First-principles data

| Compound | Space group | System | Method | Remark | Result | lab value |
|---|---|---|---|---|---|---|
| rock-salt LaSe | Fm-3m | - | r2SCAN+rVV10 | - | distance to the convex hull 0.0 meV per atom; E_coh per atom 5.74 eV/atom; DOS at the Fermi level 0.62 per eV per atom; bare Sommerfeld coefficient 2.92 mJ/(mol K²); crystal density 6.44 g/cc | cohesive energy = 1062 kJ/mol (extrapolated to 0 K from high temperature, Knudsen effusion mass spectrometry), Sommerfeld coefficient = 4.4 mJ/(mol K²) (NaCl type, separated from specific heat at medium temperatures) |
| In2Ir2Co2MnTi | P-4m2, tetragonal | - | r²SCAN | - | distance to the convex hull 76 meV per atom; E_coh per atom 4.90 eV/atom; DOS at the Fermi level 0.33 per eV per atom; bare Sommerfeld coefficient 6.16 mJ/(mol K²); crystal density 11.66 g/cc; ΔEf with SOC -0.343 eV/atom | - |
| Ce2SI2 | R-3m, rhombohedral | - | r2SCAN+rVV10 | - | distance to the convex hull 0.0 meV per atom; E_coh per atom 4.83 eV/atom; DOS at the Fermi level 0.39 per eV per atom; bare Sommerfeld coefficient 4.65 mJ/(mol K²); crystal density 5.70 g/cc; ΔEf with SOC -1.881 eV/atom | - |
| amorphous InSnSiGeOx (In:Sn:Si:Ge = 46:31:17:6) | - | - | r2SCAN+rVV10 | a learned potential made the glass | vibrational entropy at 300 K 2.38 k_B per atom; zero-point energy (ZPE) 72.2 meV per atom | - |
| ordered Cd0.25Zn0.75O | P3m1, trigonal | - | r2SCAN, harmonic, at constant volume | - | harmonic heat capacity CV at 298 K (r2SCAN) 40.8 J/(mol K) | - |
| L21 MnCo2Ge | - | - | r²SCAN | - | phonon entropy Sph(50 K) 3.6 J/(mol K); phonon entropy Sph(100 K) 23.2 J/(mol K); phonon entropy Sph(200 K) 68.8 J/(mol K); phonon entropy Sph(298 K) 103.6 J/(mol K); phonon entropy Sph(600 K) 169.6 J/(mol K); phonon entropy Sph(1000 K) 220.0 J/(mol K) | - |
| ScTiGa2 | P4/mmm | - | r²SCAN | - | distance to the convex hull 48 meV per atom; E_coh per atom 4.15 eV/atom; DOS at the Fermi level 0.36 per eV per atom; bare Sommerfeld coefficient 3.36 mJ/(mol K²); crystal density 5.61 g/cc | - |
| BaSrMgSb2 (barium strontium magnesium antimonide) | Cmc2_1, orthorhombic | - | r2SCAN+rVV10 | - | molar heat capacity at constant volume at 50 K 60.0 J/(mol K); molar heat capacity at constant volume at 100 K 97.0 J/(mol K); molar heat capacity at constant volume at 200 K 116.0 J/(mol K); molar heat capacity at constant volume at 298 K 120.5 J/(mol K); molar heat capacity at constant volume at 600 K 123.5 J/(mol K); molar heat capacity at constant volume at 1000 K 124.5 J/(mol K) | - |
| ScWN3 (scandium tungsten nitride) | R3c, rhombohedral | - | r2SCAN, harmonic | - | upper edge divided by lower edge of the lowest-frequency gap in the r2SCAN phonon spectrum (set to 1 without a gap) 1.03; vibrational zero-point energy at the r²SCAN level 73.3 meV per atom; S_vib(298 K, r2SCAN) 90.0 J/(mol K) | - |
| Hf2NiP | P21/m | (010) surface, 3.6 Å film | PBEsol+DMFT | - | Sommerfeld coefficient γ 11.852 mJ/(mol K²) | - |
| SbP5 | Cm, monoclinic | - | r2SCAN+rVV10 | - | phonon entropy Sph(50 K) 22.8 J/(mol K); phonon entropy Sph(100 K) 57.0 J/(mol K); phonon entropy Sph(200 K) 118.8 J/(mol K); phonon entropy Sph(298 K) 167.4 J/(mol K); phonon entropy Sph(600 K) 264.0 J/(mol K); phonon entropy Sph(1000 K) 338.4 J/(mol K) | - |
| Sr2Pd4ZnGe3 (strontium palladium zinc germanide) | P-4m2, tetragonal | - | r²SCAN | - | distance to the convex hull 20 meV per atom; E_coh per atom 4.02 eV/atom; DOS at the Fermi level 0.51 per eV per atom; bare Sommerfeld coefficient 11.9 mJ/(mol K²); crystal density 7.45 g/cc | - |
| MnNaSi2O6 pyroxene | - | - | r2SCAN+U | - | phonon entropy Sph(50 K) 5 J/(mol K); phonon entropy Sph(100 K) 28 J/(mol K); phonon entropy Sph(200 K) 91 J/(mol K); phonon entropy Sph(298 K) 150 J/(mol K); phonon entropy Sph(600 K) 286 J/(mol K); phonon entropy Sph(1000 K) 403 J/(mol K) | - |
| intermetallic Nb2Mn3Ni | R-3m, rhombohedral | - | r²SCAN | - | E_coh per atom 4.62 eV/atom; DOS at the Fermi level 1.04 per eV per atom; bare Sommerfeld coefficient 14.76 mJ/(mol K²); crystal density 7.97 g/cc | - |
| intermetallic Y4RhAl12 | Im-3m, cubic | - | r²SCAN | - | distance to the convex hull 21 meV per atom; E_coh per atom 4.41 eV/atom; DOS at the Fermi level 0.27 per eV per atom; bare Sommerfeld coefficient 10.9 mJ/(mol K²); crystal density 4.08 g/cc | - |
| intermetallic Nb8Rh | I4/mmm, tetragonal | - | PBEsol+DMFT | - | Sommerfeld coefficient γ 20.448 mJ/(mol K²) | - |